Calculated properties

monoclinic ZrY₂GeTe₆ [C2/m] / r2SCAN+rVV10 / magnetic moment 0.00 μB/formula unit
WCo2Zn [Fm-3m] / r2SCAN / magnetic moment 2.0 μB/formula unit
trigonal Hg₃Ru₉BC₂ [P3̄m1] / MS2 (remark: another spin order may be lower) / magnetic moment 5.51 μB/formula unit
monoclinic Be₃O₄BBr [C2] / r2SCAN+rVV10 / magnetic moment 0.00 μB/formula unit
orthorhombic Be₃Ni₂Ti [Pmn2₁] / r2SCAN / magnetic moment 0.00 μB/formula unit
hexagonal AuK₅P₂ [P6₃/mmc] / r2SCAN+rVV10 / magnetic moment 0.00 μB/formula unit
Fe2GeO4 [Fd-3m] / r2SCAN+U / magnetic moment 0.00 μB/formula unit
cubic LuK₃F₆ [Ia3̄] / r2SCAN+rVV10 / magnetic moment 0.00 μB/formula unit
rhombohedral HgMnSe₂ [R3̄m] / r2SCAN / magnetic moment 3.00 μB/formula unit
orthorhombic Mo₂TaZr₃B₂CN₃ [Amm2] / r2SCAN / magnetic moment 0.00 μB/formula unit
cubic Ag₃CrSe₄ [P4̄3m] / r2SCAN / magnetic moment 1.19 μB/formula unit
triclinic TbNaCl₄ [P1̄] / r2SCAN+rVV10 (remark: 4f moments left out) / magnetic moment 0.00 μB/formula unit
cubic ZnCu₃Li₈Ge₄ [P4̄3m] / r2SCAN+rVV10 / magnetic moment 0.00 μB/formula unit
BaSc2Se4 [Cmcm] / PBEsol / magnetic moment 0.00 μB/formula unit
SrRh2Ir [R-3m] / r2SCAN / magnetic moment 0.26 μB/formula unit
monoclinic GaSi₄C₄N [C2] / r2SCAN / magnetic moment 0.00 μB/formula unit
CrIr2Te4 [C2/m] / r2SCAN (remark: another spin order may be lower) / magnetic moment 4.07 μB/formula unit
rhombohedral AgNi [R3̄m] / TM (remark: doubtful; another spin order may be lower) / magnetic moment 0.57 μB/formula unit
Ca8La8Mn7Fe8ZrO48 [P1] / HSE06 (remark: the magnetic order is undecided) / magnetic moment 61.00 μB/formula unit
tetragonal Ni₂LaGeSb [P4/nmm] / r2SCAN+rVV10 / magnetic moment 0.00 μB/formula unit
monoclinic Nb₃K₂Br₉ [C2/m] / HSE06 / magnetic moment 0.00 μB/formula unit
rhombohedral HfLi₆K₂Te₆ [R3̄] / r2SCAN+rVV10 / magnetic moment 0.00 μB/formula unit
CuAs2O4 [P42/mbc] / r2SCAN+U+rVV10 / magnetic moment 1.00 μB/formula unit
orthorhombic AgCs₂F₄ [Cmce] / LAK / magnetic moment 1.00 μB/formula unit